Q: What does MACE-MPA-0 (machine-learned potential) give for CdBi₂S₄ (space group C2/m, #12)?
A: The incompressibility is 28 GPa.

Task: estimate the r2SCAN meta-GGA result for Li4Sr3Si2N6 (space group C2/m) (at 300 K).
Answer: lattice thermal conductivity κ_L in the a direction 3.2 W/(m K), LTC along the b-axis 2.9 W/(m K) and LTC along the c-axis 3.1 W/(m K)

Q: What does r2SCAN meta-GGA give for Mo₂Mn₃Fe (space group P6₃/mmc, #194)?
A: The L* is 83, the a* coordinate in CIELAB color space is 0.00, the CIE 1976 b* coordinate is 1 and the colour coordinate C* (CIELAB) is 1.

Task: estimate the r2SCAN meta-GGA result for BiPtSe (space group P2₁3, #198).
Answer: one-dimensional r.m.s. amplitude of vibration of bismuth atoms at 0 K 0.032 angstrom, one-dimensional r.m.s. amplitude of vibration of platinum atoms at 0 K 0.033 angstrom and one-dimensional r.m.s. amplitude of vibration of selenium atoms at 0 K 0.041 angstrom

Task: estimate the r2SCAN meta-GGA result for Mg₂Au₆Sn (space group C2/m, #12).
Answer: electric field gradient V_zz at Mg 0.87 ×10²¹ V/m², electric field gradient asymmetry η at the magnesium nucleus 0.34, magnitude of the Mg quadrupole coupling constant 4.20 MHz, highest pure quadrupole resonance frequency of magnesium 1.23 MHz, electric field gradient V_zz at Sn 8.25 ×10²¹ V/m² and electric field gradient asymmetry η at the tin nucleus 0.53

Q: What does HSE06 with spin–orbit coupling give for the junction between AlAs₀.₁₂₅P₀.₈₇₅ and In₀.₁₂₅Ga₀.₈₇₅P₀.₉₃₇₅Sb₀.₀₆₂₅, pseudomorphic on AlAs₀.₁₂₅P₀.₈₇₅(001)?
A: The CBO (second layer − the first layer) is 0.517 eV, the VBO (first layer − the second layer) is -0.775 eV, the theoretical bandgap of the first layer is 2.169 eV and the theoretical bandgap of the second layer is 1.910 eV.

Task: estimate the HSE06 hybrid DFT result for CsNa(BF4)2 (space group R-3).
Answer: theoretical E_g (direct) 10.21 eV and theoretical E_gap with SO coupling 10.18 eV

Q: What does r2SCAN meta-GGA give for Zr₂Rh₂In₃ (space group C2/m, #12)?
A: The single-crystal elastic constant C11 is 118 GPa, the single-crystal elastic constant C12 is 104 GPa, the single-crystal elastic constant C13 is 82.4 GPa, the single-crystal elastic constant C22 is 164 GPa, the single-crystal elastic constant C23 is 110 GPa and the single-crystal elastic constant C33 is 160 GPa.

Q: What does r2SCAN meta-GGA give for substitutional Gd on the Ga site in non-crystalline O₆₀Ga₄₀ (mean over sites) (remark: the same calculation in HSE06 failed its lab check; a learned potential made the glass)?
A: The (1+/0) defect level above the top of the valence band is -0.01 eV.

Task: estimate the HSE06 hybrid DFT result for YLi₄Ag (space group F-43m, #216).
Answer: lowest optical-branch frequency at the BZ center (negative for an imaginary mode) 72.12 cm^-1

Task: estimate the r2SCAN meta-GGA result for YCo₆Si₄ (space group P-6m2, #187).
Answer: number of electrons in occupied 4d states per Y atom 2.4, yttrium 4d band centre (filled states only, Fermi level at zero) -3.07 eV, number of electrons in occupied 3d states per Co atom 8.0, cobalt 3d band centre (filled states only, Fermi level at zero) -1.97 eV, number of electrons in occupied 3p states per Si atom 3.0 and silicon 3p band centre (filled states only, Fermi level at zero) -4.26 eV

Q: What does HSE03+SOC give for Sc₂HfIn(110) (space group P4/mmm, #123) (9.2 Å film)?
A: The theoretical energy gap is 0.0 eV.

Q: What does r2SCAN+rVV10 give for AgGeSb₂ (space group R-3m, #166)?
A: The magnetization M is 0.0 Bohr magnetons per atom.

Q: What does r2SCAN meta-GGA give for CoNi₃Ge₂ (space group P4mm, #99) (+2.4% biaxial strain in the (001) plane)?
A: The out-of-plane strain ε_⊥ for the (001) orientation is -2.163 %.

Task: estimate the r2SCAN meta-GGA result for CsAuF6 (space group R-3).
Answer: atomic volume 18 Å³ per atom

Task: estimate the r2SCAN meta-GGA result for RbCa(CO₃)F (rubidium calcium carbonate fluoride) (space group P-62m, #189).
Answer: Pugh ratio (K/G) 2.15, speed of longitudinal sound waves 5.32 km/s, sound velocity v_T (shear mode) 2.85 km/s, average acoustic velocity 3.18 km/s, Debye characteristic temperature 381 K and minimum lattice thermal conductivity 0.99 W/(m K)

Task: estimate the r2SCAN meta-GGA result for CsAu(SO₄)₂ (space group P2₁/c, #14).
Answer: ΔE_f -1.3 eV atom⁻¹

Q: What does r2SCAN+rVV10 give for Ca(H₂PO₂)₂ (calcium hypophosphite) (space group C2/c, #15)?
A: The electric field gradient V_zz at Ca is 0.78 ×10²¹ V/m², the electric field gradient asymmetry η at the calcium nucleus is 0.44, the magnitude of the Ca quadrupole coupling constant is 0.770 MHz, the highest pure quadrupole resonance frequency of calcium is 0.162 MHz, the electric field gradient V_zz at P is 1.25 ×10²¹ V/m² and the electric field gradient asymmetry η at the phosphorus nucleus is 0.46.

Task: estimate the r2SCAN+U result for AgV(SO₄)₂ (space group C2/m, #12).
Answer: effective density of states in the valence band at 300 K 7.5e+19 cm⁻³, VB1–VB2 splitting in the spin channel of the VBM 0.30 eV and energy spacing ΔE between the α- and β-spin valence-band tops 0.40 eV

Task: estimate the r2SCAN meta-GGA result for Ta₅Mo₄ (space group I4/mmm, #139).
Answer: elongation of the equilibrium morphology 1.01, equilibrium crystal shape (ECS) flatness 1, Wulff-shape surface energy Σγ_hkl A_hkl/ΣA_hkl 2.94 J/m^2, energy of formation for a particle 5 nanometres in size 0.224 eV atom⁻¹ and sphericity of the Wulff shape 0.95

Task: estimate the r2SCAN+rVV10 result for a neutral O vacancy in huntite-type thulium aluminum borate (O-rich).
Answer: energy of formation 7.0 eV

Task: estimate the r2SCAN meta-GGA result for NiIr3Si2 (space group P21/m).
Answer: atomic volume 13 Å³ per atom

Q: What does HSE06 hybrid DFT give for Rb₂NaInH₆ (space group Fm-3m, #225)?
A: The theoretical E_g (direct) is 2.60 eV and the theoretical E_gap with SO coupling is 2.19 eV.

Task: estimate the r2SCAN+rVV10 result for KAcTe₄ (space group P4/nbm, #125).
Answer: ΔE_f -1.2 eV atom⁻¹